[r²SCAN] cubic barium nickel osmium oxide (Ba2NiOsO6) [Fm-3m, #225]: B0 = 146 GPa
[r²SCAN] tetragonal MgPd2Ag intermetallic [P4/mmm, #123]: B0 = 124 GPa